With r²SCAN with HSE06's shift, we obtain for amorphous aluminum zirconium oxide (Al0.82Zr0.18O1.59) (remark: a learned potential made the glass) a theoretical Tauc gap of 5.512 eV and an index of refraction at 633 nm of 1.799.
Calculations on amorphous zirconium hafnium lanthanum yttrium oxide (Hf/(Zr+Hf+La+Y) = 0.17, La/(Zr+Hf+La+Y) = 0.17, Y/(Zr+Hf+La+Y) = 0.1) with r²SCAN with HSE06's shift (remark: a learned potential made the glass) yield a theoretical Tauc gap of 5.17 eV and an index of refraction at 633 nm of 2.129.
With r²SCAN with HSE06's shift, we obtain for amorphous Hf-Ti-O (cation ratio Hf:Ti = 51:49) (remark: a learned potential made the glass) a theoretical Tauc gap of 4.167 eV and an index of refraction at 633 nm of 2.278.
Calculations on amorphous Zr68Ta22Al10 oxide with r²SCAN with HSE06's shift (remark: a learned potential made the glass) yield a theoretical Tauc gap of 4.876 eV and an index of refraction at 633 nm of 2.162.